Calculated properties

r2SCAN+rVV10 with HSE06 band edges run on WMoSe4 (Cmm2) (remark: only lower bounds) finished: p-type Fermi-level pinning energy relative to the valence band maximum = -1.44 eV, E_C − E_F at the n-type dopability limit = -0.80 eV
r2SCAN with HSE06 band edges run on ZrOS (P213) finished: p-type Fermi-level pinning energy relative to the valence band maximum = 0.48 eV, E_C − E_F at the n-type dopability limit = -0.20 eV
r2SCAN with HSE06 band edges run on Sc2Se3 (C2/m) finished: p-type Fermi-level pinning energy relative to the valence band maximum = 0.17 eV, E_C − E_F at the n-type dopability limit = -0.62 eV
r2SCAN with HSE06 band edges run on Cu2MgSiSe2S2 (Fmm2) finished: p-type Fermi-level pinning energy relative to the valence band maximum = 0.03 eV, E_C − E_F at the n-type dopability limit = 1.35 eV
r2SCAN with HSE06 band edges run on wollastonite (CaSiO3) (P-1) (remark: only lower bounds) finished: p-type Fermi-level pinning energy relative to the valence band maximum = 0.95 eV, E_C − E_F at the n-type dopability limit = 0.61 eV
r2SCAN+rVV10 with HSE06 band edges run on K3Ag3As2 (R-3m) (remark: only lower bounds) finished: p-type Fermi-level pinning energy relative to the valence band maximum = -0.62 eV, E_C − E_F at the n-type dopability limit = -0.33 eV
r2SCAN+rVV10 with HSE06 band edges run on Rb3Tl2I5 (C2/m) (remark: only lower bounds) finished: p-type Fermi-level pinning energy relative to the valence band maximum = 0.20 eV, E_C − E_F at the n-type dopability limit = 1.07 eV
r2SCAN with HSE06 band edges run on MgTiIrAl (F-43m) finished: p-type Fermi-level pinning energy relative to the valence band maximum = 0.30 eV, E_C − E_F at the n-type dopability limit = 1.09 eV